## titanium rhodium germanide (TiRhGe) (Pnma)
r2SCAN meta-GGA results
mass per unit volume: 8.20 g/cm^3
energy above the convex hull of competing phases: 13 meV/atom
atomization energy per atom: 5.49 eV atom⁻¹
DOS at EF: 0.79 per eV per atom